Simulation summary

| compound | symmetry | functional | mean nearest-neighbour (NN) distance of chromium for a coordination number of 6 [angstrom] |
|---|---|---|---|
| RbCr₅S₈ | C2/m, monoclinic | GGA-PBEsol | 2.387 |